DFT results

Lu2ScInO (space group P4/mmm) / DFT-r2SCAN / volume of the unit cell (5 atoms): 95.48 Å³
In3TaF6 (space group P-31m) / r2SCAN+rVV10 / volume of the unit cell: 192.7 Å³ / number of formula units Z: 1
Al1 B1 In2 Sb4 (space group #8) / DFT-r2SCAN / volume of the unit cell: 464.3 Å³ / number of formula units Z: 2 / volume per atom: 29.02 Å³
Al1 B2 Co5 Sc2 (space group #127) / DFT-r2SCAN / volume of the unit cell: 221.4 Å³ / number of atoms in the cell: 20
Ir1 P1 S1 (space group #29) / DFT-r2SCAN / volume of the unit cell: 182.3 Å³ / number of formula units Z: 4 / volume per atom: 15.19 Å³
Ti4Co3Pd (space group R-3m) / DFT-r2SCAN / volume of the unit cell (hexagonal axes, Z = 3): 337.2 Å³
Au1 P1 Sr2 (space group #166) / PET-OMat-S (machine-learned potential) / volume of the unit cell (hexagonal axes): 384.4 Å³ / number of atoms in the cell: 12
NaMoO3 (space group Pm-3m) / DFT-PBE / volume of the unit cell: 59.42 Å³ / number of atoms in the cell: 5
Ge1 Hf1 Mg2 O6 (space group #146) / DFT (LDA) / volume of the unit cell (hexagonal axes, 30 atoms): 306.4 Å³
wurtzite CuCl / DFT-PBEsol / volume of the unit cell (4 atoms): 74.58 Å³
Mg1 Pb2 S1 Se2 (space group #44) / mBEEF / volume of the unit cell: 306.7 Å³ / number of formula units Z: 2
Ca3 O1 Si1 (space group #221) / DFT-r2SCAN / volume of the unit cell: 103.6 Å³ / number of atoms in the cell: 5 / volume per atom: 20.71 Å³
LaIn2BiTe4 (space group P2/m) / DFT-PBEsol / volume of the unit cell (8 atoms): 271.2 Å³
GdLuTi4Ir4 (space group Cmmm) / DFT-r2SCAN / volume of the unit cell (Z = 2): 381.5 Å³
Ni2Pd5Sb (space group I4/mmm) / DFT-r2SCAN / volume of the unit cell: 233.1 Å³ / number of formula units Z: 2 / volume per atom: 14.57 Å³
Ba2 Cu1 P2 Zn1 (space group #187) / DFT-PBEsol / volume of the unit cell: 138.5 Å³ / number of formula units Z: 1
Sr3GaO (space group Pm-3m) / DFT-r2SCAN / volume of the unit cell (Z = 1): 134.9 Å³
MnFe4Pt2Co3 (space group Pm) / PET-OMat-S (machine-learned potential) / volume of the unit cell (Z = 1): 126.7 Å³
Mo1 Ti5 (space group #164) / r2SCAN+SOC / volume of the unit cell (Z = 1): 99.59 Å³
B33 HfPt / PET-OMAD-S (machine-learned potential) / volume of the unit cell: 146.2 Å³ / number of atoms in the cell: 8 / volume per atom: 18.27 Å³
Ba3 Bi2 Cd2 Sb2 (space group #12) / r2SCAN+rVV10 / volume of the unit cell (18 atoms): 640.8 Å³
Ac1 F1 Mo2 O7 (space group #13) / DFT-r2SCAN / volume of the unit cell (Z = 2): 387.4 Å³
Si1 Th2 (space group #140) / DFT-r2SCAN / volume of the unit cell (12 atoms): 327.4 Å³
Ba1 H3 Na1 (space group #74) / DFT-r2SCAN / volume of the unit cell: 318.0 Å³ / number of formula units Z: 4 / volume per atom: 15.90 Å³